Task: estimate the PBEsol result for monoclinic Al4BNPAs3 (No. 8).
Answer: volume of the conventional unit cell (20 atoms) 355.6 Å³

Task: estimate the r2SCAN+rVV10 result for monoclinic copper zinc silicon sulfide (No. 7).
Answer: volume of the conventional unit cell 283.7 Å³ and number of formula units Z 2

Q: What does r2SCAN+D3(BJ) give for CsPbBrCl2 perovskite (No. 123)?
A: The volume of the conventional unit cell (Z = 1) is 188.5 Å³.

Q: What does r²SCAN give for diamond-cubic Ge (Fd-3m)?
A: The volume of the conventional unit cell is 183.4 Å³ and the number of atoms in the cell is 8.

Task: estimate the HSE06+D3 result for rhombohedral HfPt2S6 (No. 148).
Answer: volume of the conventional unit cell (hexagonal axes, 27 atoms) 556.0 Å³

Q: What does TM give for rhombohedral PtNi (No. 166)?
A: The volume of the conventional unit cell (hexagonal axes) is 78.49 Å³ and the number of atoms in the cell is 6.

Task: estimate the PBE result for orthorhombic ZrTi2N3 (No. 71).
Answer: volume of the conventional unit cell 126.3 Å³, number of atoms in the cell 12 and volume per atom 10.52 Å³

Q: What does PBEsol give for ZnIn4P4S (R3m)?
A: The volume of the conventional unit cell (hexagonal axes) is 729.5 Å³, the number of atoms in the cell is 30 and the volume per atom is 24.32 Å³.